Computed values

| formula | space group | case | method | result |
|---|---|---|---|---|
| calcium uranium phosphide (CaUP2) | R-3m, no. 166 | - | r2SCAN | real part of the dielectric constant at a wavelength of 633 nm 8.0; Im(ε) at 633 nm 12 |
| Ba-Sn compound Ba3Sn5 | Cmcm, no. 63 | (001)-oriented surface, a half-occupied layer of Ba termination above Sn | r2SCAN | directionally averaged tensile surface stress 0.5 N/m |
| zirconium niobium carbide (Zr4NbC4) | I4/m, no. 87 | - | r2SCAN | E_form -0.85 eV/atom |
| iron vanadium germanide (Fe2VGe) | Fm-3m, no. 225 | - | r2SCAN | d ln M/d ln V 2.36; bulk modulus (K) 181 GPa |
| CsKGeSe3 | C2/m, no. 12 | - | r²SCAN+rVV10 | hole mass along the b-axis 1.1 m0; hole effective mass at 11° from the c* axis 3.5 m0; hole effective mass at 11° from the a axis 12 m0 |
| calcium magnesium manganese oxide (Ca3MgMnO6) | R-3c, no. 167 | - | r²SCAN+U | mn* parallel to the (001) plane 4.5 m0; electron effective mass along [001] 5.1 m0 |
| Hf2VS6 | R-3 | - | HSE06+D3(BJ) | maximum atom-resolved spin moment 1.094 μ_B |
| bismuth orthotantalate | Pnc2, no. 30 | - | r2SCAN | second-order elastic constant C44 28.5 GPa; second-order elastic constant C55 15.5 GPa; second-order elastic constant C66 82.5 GPa |